a-La19.9Al14.5Si4.7O60.9 by r²SCAN (remark: a learned potential made the glass) => formation energy -3.419 eV/atom
a-Si15.2Al11.5Sc10.4O63 by r²SCAN (remark: a learned potential made the glass) => formation energy -3.176 eV/atom
a-Si32.4Sr4.8O48.9N13.8 by r²SCAN (remark: a learned potential made the glass) => formation energy -2.499 eV/atom
amorphous Al67Sc24Si9 oxide by r²SCAN (remark: a learned potential made the glass) => formation energy -3.231 eV/atom
amorphous antimony-selenium (31 at.% Sb and 69 at.% Se) by r2SCAN+rVV10 (remark: a learned potential made the glass) => formation energy -0.116 eV/atom
a-Si17.9Al11.4Y8.7O53.9N8.1 by r²SCAN (remark: a learned potential made the glass) => formation energy -2.918 eV/atom
a-Si30.3Sr8.1O47.4N14.2 by r²SCAN (remark: a learned potential made the glass) => formation energy -2.517 eV/atom